Computed values

r2SCAN+rVV10 predicts that HfTiS4 (space group P2/m) (at 300 K) has a lattice thermal conductivity of 3.2 W/(m K), an isotopically pure lattice thermal conductivity of 3.3 W/(m K), a lattice thermal conductivity in 100 nm grains of 2.3 W/(m K), a lattice thermal diffusivity of 1.8 mm²/s, an isochoric heat capacity of 1.78 MJ/(m³ K) and a heat capacity weighted anharmonic linewidth percent of frequency of 7.7.
r²SCAN predicts that MnV2Se4 (space group C2/m) (T = 300 K) has a lattice thermal conductivity (a) of 3.1 W/(m K), a lattice thermal conductivity (b) of 5.6 W/(m K) and a lattice thermal conductivity (c) of 4.4 W/(m K).
r2SCAN+U gives SrNi3(CO3)4 (space group R32) (T = 300 K) a lattice thermal conductivity of 2.7 W/(m K), an isotopically pure lattice thermal conductivity of 2.7 W/(m K), a lattice thermal conductivity in 100 nm grains of 2.4 W/(m K), a lattice thermal diffusivity of 1.1 mm²/s, an isochoric heat capacity of 2.51 MJ/(m³ K) and a heat capacity weighted anharmonic linewidth percent of frequency of 2.4.
r²SCAN predicts that V3Co (space group Pm-3n) (at 600 K) (remark: metallic, and in good metals electrons carry most of the heat; by r2SCAN, their part is 31 W/(m K) at 300 K; the lattice part leaves out scattering by electrons, so may be too high) has a lattice thermal conductivity of 39 W/(m K), an isotopically pure lattice thermal conductivity of 39 W/(m K), a lattice thermal conductivity in 100 nm grains of 27 W/(m K), a lattice thermal diffusivity of 12 mm²/s, an isochoric heat capacity of 3.28 MJ/(m³ K) and a heat capacity weighted anharmonic linewidth percent of frequency of 0.25.
r2SCAN+U gives iron orthotantalate (space group P2/c) (T = 300 K) a lattice thermal conductivity (a) of 10 W/(m K), a lattice thermal conductivity (b) of 6.7 W/(m K) and a lattice thermal conductivity (c) of 11 W/(m K).
r²SCAN gives PdSO4 (space group P42/m) (at 600 K) a lattice thermal conductivity of 6.2 W/(m K), an isotopically pure lattice thermal conductivity of 6.3 W/(m K), a lattice thermal conductivity in 100 nm grains of 4.8 W/(m K), a lattice thermal diffusivity of 2.4 mm²/s, an isochoric heat capacity of 2.59 MJ/(m³ K) and a heat capacity weighted anharmonic linewidth percent of frequency of 2.5.
r²SCAN predicts that Ba8Zr3Sb4O24 (space group I4/mmm) (T = 300 K) has a lattice thermal conductivity of 4.0 W/(m K), an isotopically pure lattice thermal conductivity of 4.0 W/(m K), a lattice thermal conductivity in 100 nm grains of 2.8 W/(m K), a lattice thermal diffusivity of 1.7 mm²/s, an isochoric heat capacity of 2.30 MJ/(m³ K) and a heat capacity weighted anharmonic linewidth percent of frequency of 1.9.
r²SCAN predicts that scheelite-type KTcO4 (space group I41/a) (at 300 K) has a lattice thermal conductivity (c) of 0.90 W/(m K).
r2SCAN+rVV10 predicts that MgSnAsP (space group I212121) (at 300 K) has a lattice thermal conductivity (a) of 12 W/(m K), a lattice thermal conductivity (b) of 13 W/(m K) and a lattice thermal conductivity (c) of 13 W/(m K).
r2SCAN+rVV10 predicts that AsSe2 (space group C2) (at 300 K) has a lattice thermal conductivity of 1.0 W/(m K), an isotopically pure lattice thermal conductivity of 1.0 W/(m K), a lattice thermal conductivity in 100 nm grains of 0.84 W/(m K), a lattice thermal diffusivity of 0.68 mm²/s, an isochoric heat capacity of 1.49 MJ/(m³ K) and a heat capacity weighted anharmonic linewidth percent of frequency of 2.3.
r²SCAN gives BaTiTeO6 (space group P312) (at 300 K) a lattice thermal conductivity (a) of 5.9 W/(m K), a lattice thermal conductivity (b) of 5.9 W/(m K) and a lattice thermal conductivity (c) of 3.4 W/(m K).
r²SCAN predicts that La2NTeF (space group I-4m2) (at 600 K) has a lattice thermal conductivity (a) of 2.4 W/(m K), a lattice thermal conductivity (b) of 2.4 W/(m K) and a lattice thermal conductivity (c) of 0.99 W/(m K).
r²SCAN gives Cd2GeAs4 (space group Pnma) (T = 600 K) a lattice thermal conductivity of 1.4 W/(m K), an isotopically pure lattice thermal conductivity of 1.5 W/(m K), a lattice thermal conductivity in 100 nm grains of 0.95 W/(m K), a lattice thermal diffusivity of 0.88 mm²/s, an isochoric heat capacity of 1.65 MJ/(m³ K) and a heat capacity weighted anharmonic linewidth percent of frequency of 4.0.
r²SCAN gives CuMn4AlSe8 (space group F-43m) (T = 300 K) (remark: metallic, and in good metals electrons carry most of the heat; the lattice part leaves out scattering by electrons, so may be too high) a lattice thermal conductivity of 4.6 W/(m K), an isotopically pure lattice thermal conductivity of 4.7 W/(m K), a lattice thermal conductivity in 100 nm grains of 2.6 W/(m K), a lattice thermal diffusivity of 2.5 mm²/s, an isochoric heat capacity of 1.84 MJ/(m³ K) and a heat capacity weighted anharmonic linewidth percent of frequency of 1.6.
r²SCAN predicts that NaHgPO4 (space group Cmcm) (T = 300 K) has a lattice thermal conductivity (b) of 1.2 W/(m K).
r2SCAN+U gives delafossite CuFeO2 (space group R-3m) (at 600 K) a lattice thermal conductivity (a) of 7.1 W/(m K), a lattice thermal conductivity (b) of 7.1 W/(m K) and a lattice thermal conductivity (c) of 14 W/(m K).